[r2SCAN] LaY₂Ni₂CuSi₅Se (space group Pmmn): net moment = 0.00 μB per formula unit
[PBE] Nd₂AlO₃N (space group I4mm) (remark: 4f moments left out): net moment per formula unit = 0.00 μB
[vdW-DF-cx] Sr₂LaN₂ (space group R3̄m): total magnetic moment = 0.00 μB/formula unit
[PBEsol] Na₂MnN₂ (space group Ibam): total magnetic moment per formula unit = 0.00 μB
[r2SCAN+rVV10] La₂PCl (space group R3̄m): total spin moment = 0.00 μB per formula unit
[r2SCAN] SrPd₃S₄ (space group Pm3̄n): total magnetic moment = 0.00 μB/formula unit
[r2SCAN] NaTaN2 (space group P2/c): net magnetic moment = 0.00 μB/formula unit
[WC] α-Sr₂VO₄ (remark: other calculations of this phase find no net moment): magnetic moment = 0.85 μB/formula unit